Computed values

1. willemite-II silicon nitride (No. 220): DFT (PBE) volume of the conventional unit cell (28 atoms) 276.3 Å³
2. Co9AlGa2 (Immm): DFT (PBEsol) volume of the conventional unit cell (Z = 2) 264.5 Å³
3. Y2Pd2CdHgGe4 (C222): DFT (PBEsol) volume of the conventional unit cell 382.0 Å³, number of atoms in the cell 20
4. cubic germanium telluride: DFT (PBE) volume of the conventional unit cell 218.6 Å³, number of formula units Z 4, volume per atom 27.33 Å³
5. germanium (Ge) (No. 206): DFT (PBE) volume of the conventional unit cell 362.0 Å³, number of atoms in the cell 16, volume per atom 22.62 Å³
6. Ga2TeS (No. 166): PET-OMat-S (machine-learned potential) volume of the conventional unit cell (hexagonal axes) 267.1 Å³, number of formula units Z 3, volume per atom 22.26 Å³
7. Cs2AgCoI6 (No. 164): HSE06 hybrid DFT volume of the conventional unit cell 423.4 Å³, number of formula units Z 1, volume per atom 42.34 Å³
8. Cs3NiO2(O2)2 (No. 2): r2SCAN meta-GGA volume of the conventional unit cell 459.6 Å³, number of atoms in the cell 20
9. K3SrB5O10 (No. 2): r2SCAN+rVV10 volume of the conventional unit cell (Z = 2) 504.3 Å³
10. Co21AuAl17Te2 (No. 107): r2SCAN meta-GGA volume of the conventional unit cell (82 atoms) 1018 Å³, volume per atom 12.42 Å³
11. tin sesquiselenide (Sn2Se3) (No. 62): r2SCAN+rVV10 volume of the conventional unit cell 539.2 Å³, number of atoms in the cell 20, volume per atom 26.96 Å³
12. Hf5CN4 (No. 166): r2SCAN meta-GGA volume of the conventional unit cell (hexagonal axes) 352.8 Å³, number of atoms in the cell 30
13. Mg2SnSiO6 (No. 146): DFT (PBE) volume of the conventional unit cell (hexagonal axes) 315.1 Å³, number of formula units Z 3
14. SnHgSe2 (No. 187): rVV10 volume of the conventional unit cell 285.4 Å³, number of atoms in the cell 8
15. TiSSe (No. 24): PET-MAD-S 1.6+D3(BJ) (machine-learned potential) volume of the conventional unit cell (12 atoms) 315.1 Å³
16. Ta4IrRhCo2 (No. 38): DFT (PBEsol) volume of the conventional unit cell (Z = 2) 238.3 Å³
17. Fe2Pt2Cu3 (No. 139): DFT (PBE) volume of the conventional unit cell (14 atoms) 184.2 Å³, volume per atom 13.16 Å³
18. Mn3GeO4 (No. 8): rev-vdW-DF2 volume of the conventional unit cell 184.5 Å³, number of atoms in the cell 16
19. MgCd2ZnTe4 (No. 25): r2SCAN-L volume of the conventional unit cell 265.2 Å³, number of formula units Z 1, volume per atom 33.15 Å³
20. fergusonite yttrium niobate: r2SCAN meta-GGA volume of the conventional unit cell 295.4 Å³, number of atoms in the cell 24, volume per atom 12.31 Å³
21. ScCo2Si2 (I4/mmm): DFT (PBEsol) volume of the conventional unit cell 132.4 Å³, number of formula units Z 2
22. Ge11Si (No. 156): DFT (PBEsol) volume of the conventional unit cell (Z = 1) 270.5 Å³
23. MAX-phase Ti2CGe: SevenNet-l3i5 (machine-learned potential) volume of the conventional unit cell (Z = 2) 107.6 Å³, volume per atom 13.45 Å³
24. barium hexatitanate (BaTi6O13) (No. 2): r2SCAN meta-GGA volume of the conventional unit cell (40 atoms) 460.4 Å³
25. rock-salt indium nitride: GFN1-xTB (tight binding) volume of the conventional unit cell 114.8 Å³, number of formula units Z 4, volume per atom 14.35 Å³
26. palladium (Pd) (No. 225): DFT (PBEsol) volume of the conventional unit cell 58.11 Å³, number of atoms in the cell 4
27. CuSbTe (No. 60): r2SCAN meta-GGA volume of the conventional unit cell 2048 Å³, number of formula units Z 24
28. Ti4ReN5 (No. 87): r2SCAN meta-GGA volume of the conventional unit cell (20 atoms) 191.0 Å³
29. WAlO4 (No. 65): HISS volume of the conventional unit cell 116.7 Å³, number of formula units Z 2, volume per atom 9.729 Å³
30. Cu2Hg2N (No. 123): DFT (PBEsol) (remark: doubtful: it relaxed to a cell whose proportions differ from the given one's by over 8%) volume of the conventional unit cell 80.49 Å³, number of atoms in the cell 5
31. FeWSe4 (No. 13): PET-OMat-S (machine-learned potential) volume of the conventional unit cell (Z = 2) 224.8 Å³, volume per atom 18.73 Å³
32. Sb6S2Se2Te5 (No. 12): r2SCAN+D3(BJ) volume of the conventional unit cell (Z = 2) 901.7 Å³